B3 MgTe; r²SCAN; unit-cell volume (Z = 4): 270.4 Å³
Co4Hf3In3Pd2 in No. 139; r²SCAN; unit-cell volume (24 atoms): 384.7 Å³; volume per atom: 16.03 Å³
Cu2Ga2La3 in No. 12; HSE06; unit-cell volume: 355.0 Å³; number of atoms in the cell: 14
Au2Ga2Mg2Ti in No. 166; r²SCAN; unit-cell volume (hexagonal axes): 375.7 Å³; number of formula units Z: 3